Simulation summary

compound; space group; functional; net magnetization [Bohr magnetons per atom]
Ca2FeAlPO3; P4/nmm; r²SCAN; 0.00
Co3Ni2Cu; C2/m, no. 12; PBEsol; 0.98
Ni3VO5; P-1, no. 2; r2SCAN+U; 0.06
Mn2AlGe2; Cm, no. 8; r²SCAN; 0.00
Zn3AlSb3; P2/m, no. 10; r2SCAN+rVV10; 0.00
Cu2Nb3S6; P3m1, no. 156; r2SCAN+rVV10; 0.01
CaRh4O8; R-3m; r²SCAN; 0.00
Ba3Ru4Ga12; P4/mmm, no. 123; r²SCAN; 0.00